DFT results

orthorhombic Eu2Rh4AsP3 (space group Amm2) by HSE (remark: doubtful: the cell isn't fully relaxed; another spin order may be lower) => magnetic moment 14.87 μB per formula unit
monoclinic Mn2Co3NiO6 (space group C2/m) by r²SCAN (remark: another spin order may be lower) => magnetic moment 3.0 μB per formula unit
hexagonal RaCrO3 (space group P6_3/mmc) by r2SCAN+U => magnetic moment 2.0 μB per formula unit
MnCo2In4 (space group P4/mmm) by r²SCAN => magnetic moment 0.00 μB per formula unit